At the r2SCAN+DMFT at 600 K with a fixed double counting level, CrAl4C4 (No. 11) (double counting: fixed, bands: r2scan, kelvin: 600) shows a magnetic ions' share of the states at the poorer edge of the gap by DMFT, taken as 0 if there is no gap or a wide band sets it of 0.00 %.